We ran DFT-r2SCAN on recoil-free γ-ray resonance absorption by tin-119 in Mg$_5$Au$_4$Sn (P4/mmm) and found that its Sn isomer shift δ (vs. CaSnO$_3$ or SnO$_2$) is 2.50 mm/s, its QS(Sn) is 0.46 mm/s, its electric field gradient V$_{zz}$ at Sn is -5.50 ×10²¹ V/m² and its quadrupole asymmetry parameter for tin is 0.00.
When the 119Sn Mössbauer spectrum of La2GaSn (Amm2) is calculated with DFT-r2SCAN, the Sn isomer shift δ (vs. CaSnO$_3$ or SnO$_2$) is 1.86 mm/s, the QS(Sn) is 0.91 mm/s, the electric field gradient V$_{zz}$ at Sn is -10.1 ×10²¹ V/m² and the quadrupole asymmetry parameter for tin is 0.75.
When the 119Sn Mössbauer spectrum of Ag14AlSn (Amm2) is calculated with DFT-r2SCAN, the Sn isomer shift δ (vs. CaSnO$_3$ or SnO$_2$) is 2.07 mm/s.
We ran DFT-r2SCAN on recoil-free γ-ray resonance absorption by tin-119 in Y$_2$IrSn (P2$_1$/m) and found that its Sn isomer shift δ (vs. CaSnO$_3$ or SnO$_2$) is 1.86 mm/s, its QS(Sn) is -1.17 mm/s, its electric field gradient V$_{zz}$ at Sn is 14.0 ×10²¹ V/m² and its quadrupole asymmetry parameter for tin is 0.24.
When recoil-free γ-ray resonance absorption by tin-119 in hafnium tin carbide (R3m) is calculated with DFT-r2SCAN, the Sn isomer shift δ (vs. CaSnO$_3$ or SnO$_2$) is 2.05 mm/s, the QS(Sn) is 2.38 mm/s, the electric field gradient V$_{zz}$ at Sn is -28.7 ×10²¹ V/m² and the quadrupole asymmetry parameter for tin is 0.00.
We ran DFT-r2SCAN on recoil-free γ-ray resonance absorption by tin-119 in Mg$_3$InSn$_2$ (Cmmm) and found that its Sn isomer shift δ (vs. CaSnO$_3$ or SnO$_2$) is 2.41 mm/s, its QS(Sn) is 0.92 mm/s, its electric field gradient V$_{zz}$ at Sn is -11.1 ×10²¹ V/m² and its quadrupole asymmetry parameter for tin is 0.02.
When recoil-free γ-ray resonance absorption by tin-119 in ZnCr$_2$SnO$_6$ (R3) is calculated with DFT-r2SCAN, the Sn isomer shift δ (vs. CaSnO$_3$ or SnO$_2$) is 0.32 mm/s, the QS(Sn) is -0.52 mm/s, the electric field gradient V$_{zz}$ at Sn is 6.25 ×10²¹ V/m² and the quadrupole asymmetry parameter for tin is 0.00.
We ran DFT-r2SCAN on recoil-free γ-ray resonance absorption by tin-119 in LuAuSn (F$\bar{4}$3m) and found that its Sn isomer shift δ (vs. CaSnO$_3$ or SnO$_2$) is 1.67 mm/s and its QS(Sn) is 0.00 mm/s.
When the 119Sn Mössbauer spectrum of SrSnSb2 (I4/mcm) is calculated with r2SCAN+rVV10, the Sn isomer shift δ (vs. CaSnO$_3$ or SnO$_2$) is 2.12 mm/s, the QS(Sn) is -0.03 mm/s, the electric field gradient V$_{zz}$ at Sn is 0.40 ×10²¹ V/m² and the quadrupole asymmetry parameter for tin is 0.00.
When recoil-free γ-ray resonance absorption by tin-119 in MnRhPdSn (I$\bar{4}$m2) is calculated with DFT-r2SCAN, the Sn isomer shift δ (vs. CaSnO$_3$ or SnO$_2$) is 1.33 mm/s, the QS(Sn) is -0.10 mm/s, the electric field gradient V$_{zz}$ at Sn is 1.23 ×10²¹ V/m² and the quadrupole asymmetry parameter for tin is 0.00.
When recoil-free γ-ray resonance absorption by tin-119 in ZrCoSn (Pnma) is calculated with DFT-r2SCAN, the Sn isomer shift δ (vs. CaSnO$_3$ or SnO$_2$) is 1.53 mm/s, the QS(Sn) is -0.96 mm/s, the electric field gradient V$_{zz}$ at Sn is 11.2 ×10²¹ V/m² and the quadrupole asymmetry parameter for tin is 0.46.
We ran DFT-r2SCAN on recoil-free γ-ray resonance absorption by tin-119 in Mg$_3$Ru$_2$ZnSn$_3$ (P$\bar{6}$2m) and found that its Sn isomer shift δ (vs. CaSnO$_3$ or SnO$_2$) is 1.64 mm/s, its QS(Sn) is 0.70 mm/s, its electric field gradient V$_{zz}$ at Sn is -8.36 ×10²¹ V/m² and its quadrupole asymmetry parameter for tin is 0.32.